{"formula": "Cu2Al2TeS3", "sg": "C2, monoclinic", "case": "N_{Te}", "xc": "r²SCAN with HSE06 band edges", "remark": "further charges may be stable", "emission FWHM at room temperature for electron capture in charge state 0 [eV]": 0.24}
{"formula": "cubic Sc2O3", "case": "Na_{i}", "xc": "HSE06", "remark": "further charges may be stable", "FWHM at room temperature of the luminescence from hole capture by a centre of charge 0 [eV]": 0.67}
{"formula": "2H-AgAlO2", "case": "Al_{i}", "xc": "r²SCAN with HSE06 band edges", "remark": "further charges may be stable", "emission FWHM at room temperature for electron capture in charge state +2 [eV]": 0.41}
{"formula": "Ca5Ge3O11", "sg": "P-1, triclinic", "case": "Ge_{Ca}, site 2i at 0.29 0.7 0.0", "xc": "r²SCAN with HSE06 band edges", "remark": "further charges may be stable", "emission FWHM at room temperature for electron capture in charge state +1 [eV]": 0.75}
{"formula": "BaY2O4", "sg": "Pnma", "case": "O vacancy, site 4c at 0.07 0.25 0.57", "xc": "r²SCAN with HSE06 band edges", "remark": "further charges may be stable", "FWHM at room temperature of the luminescence from hole capture by a centre of charge +1 [eV]": 0.59}
{"formula": "BaGeF6", "sg": "R-3m, rhombohedral", "case": "Al_{Ge}", "xc": "r²SCAN with HSE06 band edges", "remark": "further charges may be stable", "emission FWHM at room temperature for electron capture in charge state 0 [eV]": 1.02}
{"formula": "MgZn3O4", "sg": "Pmn21", "case": "Zn vacancy, site 2a at 0 0.83 0.5", "xc": "r²SCAN with HSE06 band edges", "emission FWHM at room temperature for electron capture in charge state -1 [eV]": 0.51}
{"formula": "Na4CdU3N8", "sg": "R-3m, rhombohedral", "case": "Mg_{Na}, site 3a at 0 0 0", "xc": "r²SCAN with HSE06 band edges", "remark": "further charges may be stable", "FWHM at room temperature of the luminescence from hole capture by a centre of charge 0 [eV]": 0.42}
{"formula": "YMo2SbO9", "sg": "C2/c, monoclinic", "case": "Zr_{Y}, site 4e at 0 0.67 0.25", "xc": "r²SCAN with HSE06 band edges", "remark": "further charges may be stable", "FWHM at room temperature of the luminescence from hole capture by a centre of charge 0 [eV]": 0.69}
{"formula": "Li2HPO3·H2O", "sg": "P2_1/c, monoclinic", "case": "V_{Li}, site 4e at 0.31 0.16 0.44", "xc": "r²SCAN+rVV10 with HSE06 band edges", "remark": "further charges may be stable", "emission FWHM at room temperature for electron capture in charge state 0 [eV]": 0.84}
{"formula": "CuMgVO4", "sg": "Cmcm, orthorhombic", "case": "Al_{Mg}", "xc": "r²SCAN with HSE06 band edges", "remark": "further charges may be stable", "FWHM at room temperature of the luminescence from hole capture by a centre of charge 0 [eV]": 0.45}
{"formula": "PbAs2O6", "sg": "P-31m, trigonal", "case": "Cl_{O}", "xc": "r²SCAN with HSE06 band edges", "remark": "further charges may be stable", "FWHM at room temperature of the luminescence from hole capture by a centre of charge -1 [eV]": 0.72}
{"formula": "cubic La2O3", "sg": "Ia-3, cubic", "case": "N_{O}", "xc": "r²SCAN with HSE06 band edges", "emission FWHM at room temperature for electron capture in charge state 0 [eV]": 0.59}
{"formula": "Mg2BrCl3", "sg": "R-3m, rhombohedral", "case": "S_{Cl}", "xc": "r²SCAN+rVV10 with HSE06 band edges", "emission FWHM at room temperature for electron capture in charge state 0 [eV]": 0.55}
{"formula": "LuY3O6", "sg": "C2, monoclinic", "case": "Mg_{Y}, site 4c at 0.0 0.28 0.25", "xc": "r²SCAN with HSE06 band edges", "emission FWHM at room temperature for electron capture in charge state 0 [eV]": 0.62}
{"formula": "ZnInGaO4", "sg": "R3m, rhombohedral", "case": "Ti_{Zn}", "xc": "DD-RSH-CAM", "remark": "further charges may be stable", "FWHM at room temperature of the luminescence from hole capture by a centre of charge +1 [eV]": 0.81}
{"formula": "Ca2Sb2S5", "sg": "P21/c", "case": "S on Sb's site, site 4e at 0.38 0.66 0.95", "xc": "r²SCAN+rVV10 with HSE06 band edges", "emission FWHM at room temperature for electron capture in charge state 0 [eV]": 0.42}
{"formula": "CdI2-type HfS2", "case": "Nb_{Hf}", "xc": "r²SCAN+rVV10 with HSE06 band edges", "FWHM at room temperature of the luminescence from hole capture by a centre of charge 0 [eV]": 0.32}
{"formula": "Mg2GeSiN4", "sg": "Pmn2_1, orthorhombic", "case": "Al_{Ge}", "xc": "r²SCAN with HSE06 band edges", "remark": "further charges may be stable", "emission FWHM at room temperature for electron capture in charge state 0 [eV]": 0.54}
{"formula": "Sr2ScGaS5", "sg": "Cmc2_1, orthorhombic", "case": "Mg_{Ga}", "xc": "r²SCAN with HSE06 band edges", "emission FWHM at room temperature for electron capture in charge state 0 [eV]": 0.53}
{"formula": "Cd2ZnSe2S", "sg": "Cmc2_1, orthorhombic", "case": "Fe_{Zn}", "xc": "r²SCAN+rVV10 with HSE06 band edges", "emission FWHM at room temperature for electron capture in charge state +1 [eV]": 0.26}
{"formula": "Cd2TeSe", "sg": "P-4m2, tetragonal", "case": "vanadium incorporated on the cadmium sublattice", "xc": "r²SCAN+rVV10 with HSE06 band edges", "remark": "further charges may be stable", "FWHM at room temperature of the luminescence from hole capture by a centre of charge 0 [eV]": 0.29}
{"formula": "post-perovskite MgGeO3", "sg": "Cmcm", "case": "Li on Mg's site", "xc": "r²SCAN with HSE06 band edges", "remark": "further charges may be stable", "emission FWHM at room temperature for electron capture in charge state 0 [eV]": 0.80}
{"formula": "Li2TaNbO6", "sg": "R3", "case": "N on O's site, site 9b at 0.05 0.7 0.28", "xc": "r²SCAN with HSE06 band edges", "emission FWHM at room temperature for electron capture in charge state 0 [eV]": 0.72}